Simulation summary

Ga5IrZr3 [P-62m, hexagonal] by r2SCAN meta-GGA -> unit cell volume (Z = 1) 155.9 Å³
C14H18Ag2Cl4N2 [C2/m, monoclinic] by HSE06+D3 -> unit cell volume (Z = 2) 923.5 Å³, volume per atom 11.54 Å³